First-principles data

Within r²SCAN, La2RhIr3Ge4 in P-4m2 is found to have a shear modulus of 55.0 GPa, a Young's modulus of 148 GPa, a Poisson ratio of 0.34, a density of 11.1 g/cm³, a hydrostatic bulk modulus of 157 GPa and a universal anisotropy index of 0.10.
InCdZr2 in Cmmm, orthorhombic was studied in r²SCAN, where its absorption of a small sphere in water (400 to 700 nm) equals 16 μm²/μm³ and its absorption of a small sphere in water (700 to 1350 nm) equals 7.6 μm²/μm³.
Sn5Ba in Immm, orthorhombic was studied in r²SCAN, where its shear modulus equals 22.2 GPa, its Young's modulus equals 56.6 GPa, its Poisson ratio equals 0.27, its density equals 6.53 g/cm³, its hydrostatic bulk modulus equals 41.0 GPa and its universal anisotropy index equals 0.46.
Within DD-RSH-CAM, O vacancy in BaIn2O4 in P21/c (site 4e at 0.09 0.69 0.45) (remark: further charges may be stable) is found to have a transition level above valence band (+2/0) of 3.48 eV and a transition level below conduction band (+2/0) of 0.43 eV.
MnZrCa2O6 in Fm-3m, cubic was studied in HSE (remark: not the ground state), where its volume equals 11.8 Å³/atom.
Within GGA-PBEsol, BiCdInBr2Cl4 in C2, monoclinic is found to have a static permittivity of 14.8.
Ga12IrSc4 in Im-3m, cubic was studied in r²SCAN, where its net moment equals 0.00 μB/atom.
Bi2MnRa in I4/mmm, tetragonal was studied in r2SCAN+rVV10, where its net moment equals 0.00 μB/atom.
Within r²SCAN, W2Sc5C7 in Cmmm, orthorhombic is found to have a states at the Fermi level per eV per atom of its element (Sc 3d) of 0.25, a states at the Fermi level per eV per atom of its element (W 5d) of 0.41 and a states at the Fermi level per eV per atom of its element (C 2p) of 0.070.
RhSi on InAs(001) was studied in r²SCAN, where its interface energy equals 1.37 J/m².
A random alloy of Mo0.5Co1.5B in I4/mcm was studied in r²SCAN, where its mean sizes of spin moments in atomic spheres (Co) equals 1.32 μB and its mean sizes of spin moments in atomic spheres (Mo) equals 0.12 μB.
Within r²SCAN, AuRhSr4 in P4/mmm, tetragonal is found to have a permittivity at 633 nm (ε1) of -8.8 and a permittivity at 633 nm (ε2) of 13.